DFT results

- Ta$_{2}$VN$_{3}$ (P$\bar{6}$m2): DFT (LDA) cell volume (6 atoms) 58.52 Å³
- tetragonal silver thiogallate: DFT (r2SCAN) conventional cell volume 343.8 Å³, number of formula units Z 4
- Ga$_{2}$PSb (Cm): PET-OMat-S (machine-learned potential) volume of the unit cell (8 atoms) 165.2 Å³
- Co3In2P4 (Pm): r2SCAN+rVV10 conventional cell volume (Z = 8) 1092 Å³
- PbInLi$_{2}$ (Fm$\bar{3}$m): PET-OMat-S (machine-learned potential) volume of the unit cell 336.1 Å³, number of formula units Z 4
- PdCs$_{2}$TeSe (Pmc2$_{1}$): DFT (r2SCAN) unit cell volume (10 atoms) 356.0 Å³, volume per atom 35.60 Å³
- PdPtRhZr (Pmmm): MACE-MPA-0 (machine-learned potential) volume of the conventional unit cell (Z = 1) 65.06 Å³
- HgZn$_{2}$CdSe$_{3}$Te (Cc): PET-OMat-S (machine-learned potential) volume of the conventional unit cell 907.7 Å³, number of formula units Z 4
- Ag$_{3}$K$_{2}$Cl (P321): vdW-DF3-opt2 unit cell volume 184.1 Å³, number of atoms in the cell 6, volume per atom 30.68 Å³
- SrAu2Al3 (P6/mmm): DFT (LDA) volume of the unit cell (6 atoms) 114.1 Å³
- SnAg$_{3}$KS$_{4}$ (I222): DFT (r2SCAN) cell volume (Z = 2) 413.1 Å³
- NpAg$_{2}$KCl$_{8}$ (P$\bar{1}$): r2SCAN+U unit-cell volume (Z = 1) 355.9 Å³
- GaKSiO$_{4}$ (P6$_{3}$): DFT (r2SCAN) unit cell volume (Z = 2) 207.9 Å³
- AsGaY2N4 (Pm): DFT (PBEsol) conventional cell volume (8 atoms) 121.0 Å³
- Lu$_{7}$CsS$_{11}$ (Cmce): r2SCAN+D3 volume of the conventional unit cell (Z = 8) 3767 Å³
- nickeline (NiAs) (P63/mmc): optB88-vdW volume of the conventional unit cell 59.42 Å³, number of atoms in the cell 4
- bcc sodium: PBEsol+D3(BJ) volume of the conventional unit cell 65.17 Å³, number of atoms in the cell 2
- SnGeSi$_{4}$ (C222$_{1}$): GFN1-xTB (tight binding) cell volume V 569.2 Å³, number of atoms in the cell 24
- ZnCd$_{3}$Se$_{4}$ (P$\bar{4}$m2): BLYP volume of the unit cell 241.7 Å³, number of formula units Z 1
- Ca3Sb2 (P-3m1): rSCAN (remark: doubtful: it relaxed to a cell whose proportions differ from the given one's by over 8%) unit cell volume (5 atoms) 170.7 Å³
- CdHgSr (P$\bar{6}$m2): DFT (r2SCAN) cell volume (Z = 1) 86.97 Å³, volume per atom 28.99 Å³
- FeCo3Cu2 (P2/m): PET-OMat-S (machine-learned potential) unit cell volume (6 atoms) 68.03 Å³
- rock salt silver(I) fluoride: PET-OMAD-S (machine-learned potential) unit cell volume 116.4 Å³, number of formula units Z 4
- Be$_{3}$Ta (R$\bar{3}$m): DFT (PBE) unit cell volume (hexagonal axes, Z = 9) 375.8 Å³, volume per atom 10.44 Å³
- ZnMg$_{3}$F$_{8}$ (Imm2): SevenNet-l3i5 (machine-learned potential) unit cell volume 553.8 Å³, number of formula units Z 4
- Sc2Pd5Ge3 (Cmc21): DFT (r2SCAN) unit-cell volume 654.8 Å³, number of formula units Z 4, volume per atom 16.37 Å³
- CrIr$_{3}$Sr$_{4}$O$_{12}$ (P$\bar{1}$): PBE+U volume of the conventional unit cell (Z = 1) 250.8 Å³, volume per atom 12.54 Å³
- spinel manganese dioxide: DFT (r2SCAN) unit-cell volume 514.6 Å³, number of formula units Z 16, volume per atom 10.72 Å³
- molybdenum monocarbide (P6$_{3}$/mmc): DFT (r2SCAN) conventional cell volume 47.79 Å³, number of atoms in the cell 4, volume per atom 11.95 Å³
- Al$_{2}$B$_{4}$AsP$_{3}$Sb$_{2}$ (Cm): DFT (PBEsol) unit cell volume 406.7 Å³, number of atoms in the cell 24
- SnRu$_{2}$Cr (R$\bar{3}$m): DFT (r2SCAN) volume of the conventional unit cell (hexagonal axes, Z = 3) 177.8 Å³, volume per atom 14.82 Å³
- Al$_{3}$Pt (P6$_{3}$/mmc): DFT (LDA) unit cell volume (8 atoms) 124.4 Å³